First-principles data

| formula | symmetry | theory | result |
|---|---|---|---|
| CoSiO3 orthopyroxene | - | r2SCAN+U | rms atomic displacement of cobalt per Cartesian direction at 298 K 0.076 Å; rms atomic displacement of silicon per Cartesian direction at 298 K 0.063 Å; rms atomic displacement of oxygen per Cartesian direction at 298 K 0.080 Å |
| Zn2TeSe | R3m | r2SCAN+rVV10 | rms atomic displacement of zinc per Cartesian direction at 298 K 0.119 Å; rms atomic displacement of tellurium per Cartesian direction at 298 K 0.103 Å; rms atomic displacement of selenium per Cartesian direction at 298 K 0.101 Å |